Calculated properties

## Bi₂O₁₁Ti₄ (C2/m)
r²SCAN results
O₂ release energy: 4.55 eV per molecule
weight fraction released as O₂ in the first step: 6.1 %

## double perovskite O₆OsScSr₂
r²SCAN results
O₂ release energy: 4.98 eV per molecule
weight fraction released as O₂ in the first step: 7.9 %